First-principles data

Crystal & Symmetry & Method & Volume per atom [Å³ per atom] \\
\hline
Hg$_{2}$CdMgTe$_{4}$ & Pm, No. 6 & PBEsol+D3(BJ) & 33 \\
Zr$_{2}$Si$_{2}$TeS & P4mm, No. 99 & r2SCAN meta-GGA & 20 \\